First-principles data

| formula | space group | case | method | remark | result |
|---|---|---|---|---|---|
| SnPb5Te6 | C2/m, No. 12 | +0.75% biaxial strain parallel to (100) | GGA-PBEsol | - | volume 33.3 Å³/atom |
| monoclinic Ni5Ge3(110)/hexagonal Pt2Ge(10-10) interface | - | - | r2SCAN+rVV10 | - | work of separation 3.14 J/m²; shortest distance across 2.40 Å; contact potential -0.43 eV |
| TiAg2BaS4 | I222, No. 23 | electrons | HSE06 with spin–orbit coupling | - | highest power factor over relaxation time (300 K) 5.6 ×10¹⁰ W/(m K² s); highest power factor over relaxation time (600 K) 18 ×10¹⁰ W/(m K² s); highest power factor over relaxation time (900 K) 28 ×10¹⁰ W/(m K² s) |
| TiCrMg2N4 | P2/m, No. 10 | - | r²SCAN | - | quadrupole coupling size (Ti) 8.84 MHz; highest NQR line (Ti) 1.83 MHz |
| Sc2ON | C2/c, No. 15 | - | r²SCAN | - | unscreened plasma energy of free electrons 5.46 eV; least unscreened plasma energy over polarisations 4.91 eV; lowest plasmon 2.60 eV; width of clear window above plasmon 1.15 eV; plasmonic quality −ε1/ε2 at 633 nm 4.1; sunlight absorbed by an opaque piece 28 % |
| tetragonal TaO2(110)/C49 ZrSi2(001) interface | - | - | r2SCAN+rVV10 | - | work of separation 1.43 J/m²; shortest distance across 1.73 Å; contact potential -0.74 eV |
| TiAl3-type NbGa3(001)/cubic CaO(100) interface | - | - | r2SCAN+rVV10 | - | shortest distance across 2.08 Å; interface dipole 1.87 eV |
| TiSe2 | P63mc | +0.8% biaxial strain in the (0001) plane | r2SCAN+rVV10 | - | density of states within about 0.2 eV of the Fermi level 0.259 states/eV per atom |
| Ir3RhZr2Si4 | P-4m2, No. 115 | - | r²SCAN | - | resistivity times mean free path along worst axis 27.8 ×10⁻¹⁶ Ω m² |
| Cu(111)/B-type pentoxide-type Nb2O5(110) stack | - | - | r2SCAN+rVV10 | this method failed a lab check: a work of adhesion's change between two substrates | work of separation 0.960 J/m²; work of adhesion (at most twice the metal's surface energy) 0.963 J/m²; contact angle 119 degrees |
| orthorhombic CsO(011)/cubic RuSi(110) heterojunction | - | - | r2SCAN+rVV10 with HSE06 band edges | - | valence offset (film less substrate) -0.48 eV; conduction offset (film less substrate) 2.05 eV |
| copper nitride | Pm-3m, No. 221 | C substituting for N, μ_i fixed by the host's decomposition phases | r2SCAN with HSE06 band edges | - | formation energy with Fermi level at valence band top (charge 0) 1.94 eV; formation energy with Fermi level at valence band top (charge -1) 2.13 eV |
| IrLi3O4 | C2/m, No. 12 | - | HSE | - | calculated least direct gap 2.28 eV |
| Cu2SiS2Te | Imm2, No. 44 | - | r²SCAN | without LO-TO splitting | top optical phonon 518 cm-1 |
| BiGd3O4Cl4 | Amm2, No. 38 | - | r²SCAN | - | other spins edge below the valence band top 0.09 eV; other spins edge above the conduction band bottom 0.24 eV |
| KSr2NpO5 | Immm | - | r²SCAN | - | volume 17.7 Å³/atom |
| Ba3La2C5O15F2 | C2/m, No. 12 | - | r²SCAN | - | rms displacement at 298 K (F, a) 0.131 Å; rms displacement at 298 K (F, b) 0.148 Å; rms displacement at 298 K (F, c) 0.100 Å |
| Ta4C3 | R3m, No. 160 | - | r²SCAN | - | elastic constant (C11) 562 GPa; elastic constant (C12) 169 GPa; elastic constant (C13) 166 GPa; elastic constant (C33) 564 GPa; elastic constant (C44) 144 GPa; elastic constant (C14) 1.8 GPa |
| Ru2As3Bi | Pm | - | vdW-DF3-opt2 | - | energy of formation -0.16 eV/atom |
| V3CrO9 | C2/c, No. 15 | - | r2SCAN+U and HSE06 | - | strongest infrared line 814 cm-1; strongest infrared line's intensity 4054 km/mol; total infrared intensity 20599 km/mol; highest polar longitudinal frequency 1057 cm-1 |
| ZrP2Se7 | Fddd | - | r2SCAN+rVV10 | - | nearest neighbours (P–Se) 2.17 Å; nearest neighbours (Zr–Se) 2.77 Å |
| Zr5Cu4Al | P4/mmm | - | r²SCAN | - | interband ε2 (0.5 eV) 76; interband ε2 (0.75 eV) 49; interband ε2 (1 eV) 36; interband ε2 (1.25 eV) 28; interband ε2 (1.5 eV) 23; interband ε2 (2 eV) 18 |
| Cu6Rh2Ni | P-1, No. 2 | - | r²SCAN | - | field gradient Vzz (Ni) 4.03 ×10²¹ V/m²; field gradient's asymmetry (Ni) 0.29; quadrupole coupling size (Ni) 15.8 MHz; highest NQR line (Ni) 8.00 MHz; field gradient Vzz (Rh) 5.29 ×10²¹ V/m²; field gradient's asymmetry (Rh) 0.78 |
| MgCa2O3 | P-3m1, No. 164 | - | MACE-MPA-0 (machine-learned potential) | - | lowest optical phonon at the zone centre (negative if imaginary) 156.3 cm⁻¹ |